Calculated properties

| Formula | Symmetry | Theory | Result |
|---|---|---|---|
| C14H12N2S4 | P21/c | r²SCAN+rVV10 | d_NN(C–H) 1.08 Å; d_NN(C–N) 1.31 Å; shortest C–C distance 1.36 Å; d_NN(C–S) 1.71 Å |
| Cu2MgO4 | P3m1 | r2SCAN meta-GGA | d_NN(Cu–O) 1.90 Å; d_NN(Mg–O) 1.93 Å |
| Cr2PaIO8 | Cmmm | r2SCAN meta-GGA | d_NN(Cr–O) 1.97 Å; d_NN(I–O) 2.09 Å; d_NN(Pa–O) 2.11 Å |
| Mn3In2Br8 | C2/m | r²SCAN+U+rVV10 | d_NN(Mn–Br) 2.65 Å; d_NN(In–Br) 3.16 Å |
| Y2Pd2In | P4/mbm | r2SCAN meta-GGA | shortest Pd–Pd distance 2.78 Å; d_NN(Y–Pd) 2.84 Å; d_NN(Pd–In) 3.04 Å |
| NaTlPuBr6 | P-31c | r²SCAN+rVV10 | d_NN(Pu–Br) 2.76 Å; d_NN(Na–Br) 2.93 Å; d_NN(Tl–Br) 3.24 Å |
| FrAs4O6Cl | P6/mmm | r²SCAN+rVV10 | d_NN(As–O) 1.80 Å; d_NN(Fr–O) 3.33 Å; d_NN(As–Cl) 3.53 Å |
| Ba3Pd2 | R-3 | r2SCAN meta-GGA | shortest Pd–Pd distance 2.95 Å; d_NN(Ba–Pd) 3.25 Å |
| BaSrCl2F2 | P4mm | r2SCAN meta-GGA | d_NN(Sr–F) 2.52 Å; d_NN(Ba–F) 2.63 Å; d_NN(Sr–Cl) 3.12 Å |
| RbK3Pa2Se6 | C2/m | r²SCAN+rVV10 | d_NN(Pa–Se) 2.71 Å; d_NN(K–Se) 3.15 Å; d_NN(Rb–Se) 3.29 Å |
| LaY2Fe9 | R-3m | r2SCAN meta-GGA | shortest Fe–Fe distance 2.52 Å; d_NN(Y–Fe) 3.00 Å; d_NN(La–Fe) 3.02 Å |
| Rb2CrBrCl3 | Aea2 | r²SCAN+U+rVV10 | d_NN(Cr–Cl) 2.39 Å; d_NN(Cr–Br) 2.61 Å; d_NN(Rb–Cl) 3.32 Å; d_NN(Rb–Br) 3.33 Å |
| Ta3TeI7 | P3m1 | r²SCAN+rVV10 | d_NN(Ta–Te) 2.71 Å; d_NN(Ta–I) 2.74 Å |
| Ba3As2O | Pbam | r²SCAN+rVV10 | shortest As–As distance 2.48 Å; d_NN(Ba–O) 2.55 Å |
| CaRhZn | Imma | r2SCAN meta-GGA | d_NN(Rh–Zn) 2.64 Å; shortest Zn–Zn distance 2.64 Å; d_NN(Ca–Rh) 2.99 Å |
| TiV2C3 | C2/m | r2SCAN meta-GGA | d_NN(V–C) 2.08 Å; d_NN(Ti–C) 2.12 Å |